| formula | symmetry | functional | remark | bulk modulus [GPa] |
|---|---|---|---|---|
| W<sub>5</sub>VN<sub>6</sub> | P3m1, no. 156 | r²SCAN | doubtful: the cell is unstable against strain in DFT | 307 |
| Sc<sub>6</sub>MgIn<sub>5</sub> | Immm, no. 71 | r²SCAN | - | 70 |